Calculated properties

Task: estimate the r²SCAN+U result for MnFe$_2$F$_6$ (P4$_2$/mnm).
Answer: isochoric specific heat capacity (298 K) 0.696 kJ/(kg K)